Task: estimate the MACE-MPA-0+D3(BJ) (machine-learned potential) result for Ca2Nb2O7 (Fd-3m).
Answer: conventional cell volume (Z = 8) 1169 Å³ and volume per atom 13.29 Å³

Q: What does DFT-PBEsol give for NbTi2CN2 (I4mm)?
A: The volume of the conventional unit cell is 119.2 Å³ and the number of atoms in the cell is 12.